Q: What does r2SCAN give for V5MoRu4 in P4/mmm, tetragonal?
A: The unit cell volume is 135.8 Å³ and the number of formula units Z is 1.

Q: What does r2SCAN give for TiPdSi2 in Pmn21, orthorhombic?
A: The unit cell volume (8 atoms) is 114.7 Å³ and the volume per atom is 14.34 Å³.

Q: What does PBE give for Al3GaP2As2 in Fmm2?
A: The unit cell volume is 710.2 Å³ and the number of atoms in the cell is 32.

Q: What does r2SCAN give for CsICl2 (cesium dichloroiodide) in R-3m, rhombohedral?
A: The unit-cell volume (hexagonal axes, Z = 3) is 435.2 Å³ and the volume per atom is 36.27 Å³.

Q: What does PBE give for C14 ScFe2?
A: The volume of the unit cell (12 atoms) is 168.0 Å³.

Task: estimate the r2SCAN+U result for Ti7O13 in P-1, triclinic.
Answer: cell volume V (Z = 2) 426.0 Å³ and volume per atom 10.65 Å³

Task: estimate the r2SCAN result for Mn2CrO4 in C2/c.
Answer: volume of the unit cell 303.0 Å³, number of atoms in the cell 28 and volume per atom 10.82 Å³

Q: What does LDA give for D022 tantalum trialuminide in I4/mmm, tetragonal?
A: The conventional cell volume is 121.9 Å³, the number of formula units Z is 2 and the volume per atom is 15.24 Å³.

Task: estimate the r2SCAN result for SiTeS in I212121.
Answer: unit cell volume 344.0 Å³ and number of atoms in the cell 12

Task: estimate the r2SCAN+rVV10 result for AgAuGa2Te4 in I-42m, tetragonal.
Answer: volume of the unit cell 478.9 Å³ and number of atoms in the cell 16

Q: What does SOGGA11 give for Cu3Au-type Ni3Sn?
A: The volume of the unit cell is 55.67 Å³ and the number of atoms in the cell is 4.

Q: What does EAM (force field) give for CoAl (cobalt aluminide) in P213, cubic?
A: The unit-cell volume (8 atoms) is 87.67 Å³.